{"compound": "SnClBr3", "space_group": "No. 9", "system": "using the PtClBr3 cell parameters", "method": "rVV10", "lowest zone-center optical phonon frequency (negative if imaginary) [1/cm]": 50.75}
{"compound": "Al7N2P4As", "space_group": "R3m", "method": "MACE-MPA-0 (machine-learned potential)", "lowest zone-center optical phonon frequency (negative if imaginary) [1/cm]": 46.81}
{"compound": "C10H12As2Cl4O2S2", "space_group": "P21/c", "method": "r2SCAN+rVV10", "average net Bader charge per C atom [e]": 0.17, "average net Bader charge per H atom [e]": 0.07, "average net Bader charge per As atom [e]": 1.21, "average net Bader charge per O atom [e]": -1.16, "average net Bader charge per S atom [e]": -0.32, "average net Bader charge per Cl atom [e]": -0.49}
{"compound": "Pd6FeHf", "space_group": "No. 194", "system": "neutral Hf vacancy (V_Hf), 32 atoms per supercell, pure elements as reference", "method": "PET-OMat-S (machine-learned potential)", "formation enthalpy [eV]": 4.23}